We ran r²SCAN+U on SnCrSr2O6 [P4/mmm] and found that its shortest Cr–O bond length is 1.86 Å, its shortest Sn–O bond length is 1.98 Å and its shortest Sr–O bond length is 2.69 Å. When SmO2H2F [P2_1/m] is calculated with r2SCAN, the shortest O–H bond length is 0.96 Å and the shortest Sm–F bond length is 2.40 Å. When AlPtY [Pnma] is calculated with r2SCAN, the shortest Pt–Al bond length is 2.59 Å and the shortest Y–Pt bond length is 2.86 Å. We ran r2SCAN on Al3Pt2Y [P6/mmm] and found that its shortest Pt–Al bond length is 2.56 Å and its shortest Y–Pt bond length is 2.99 Å. We ran r²SCAN+U on Ni3OF5 [Amm2] and found that its shortest Ni–O bond length is 1.91 Å and its shortest Ni–F bond length is 1.98 Å. When Bi8AuPt2 [C2/m] is calculated with r²SCAN+rVV10, the shortest Pt–Bi bond length is 2.72 Å and the shortest Pt–Au bond length is 2.77 Å. We ran r²SCAN+rVV10 on PdLiCl4 [P-1] and found that its shortest Pd–Cl bond length is 2.33 Å and its shortest Li–Cl bond length is 2.50 Å. We ran r2SCAN on Al5Pt3Sr2 [Cmc2_1] and found that its shortest Pt–Al bond length is 2.49 Å, its shortest Sr–Pt bond length is 3.00 Å and its shortest Sr–Al bond length is 3.08 Å. When Cs4CaNi3F12 [R-3m] is calculated with r²SCAN+U, the shortest Ni–F bond length is 2.01 Å, the shortest Ca–F bond length is 2.27 Å and the shortest Cs–F bond length is 3.05 Å. When Sc4Ir2PdZn [R-3m] is calculated with r2SCAN, the shortest Sc–Ir bond length is 2.80 Å, the shortest Sc–Pd bond length is 2.81 Å and the shortest Sc–Zn bond length is 2.82 Å. We ran r2SCAN on Rb3CaAs2O8 [C2/m] and found that its shortest As–O bond length is 1.69 Å, its shortest Ca–O bond length is 2.33 Å and its shortest Rb–O bond length is 2.76 Å. We ran r2SCAN on CrFe7 [I4/mmm] and found that its distance between nearest iron atoms is 2.46 Å and its shortest Cr–Fe bond length is 2.49 Å.